- C14H16FeN2O6 (P2_1/c): r2SCAN+rVV10 electron band mass 13.00 m_0
- CuMoO4 (P2_1/c): r²SCAN electron band mass 9.40 m_0
- CaGe(PO4)2 (C2/m): r²SCAN electron band mass 0.75 m_0
- LiH3NI (P2_1): LDA electron band mass 0.37 m_0
- Al8AsP3Sb4 (C2): SOGGA11 (remark: doubtful) electron band mass 0.28 m_0
- Ag3PS4 (Pmn2_1), -2.4% uniaxial strain along [010]: PBEsol+D3 electron band mass 0.22 m_0
- K3AuSeS (R3c): LDA electron band mass 0.42 m_0
- BiSbS3 (C2/m): r2SCAN+rVV10 electron band mass 0.87 m_0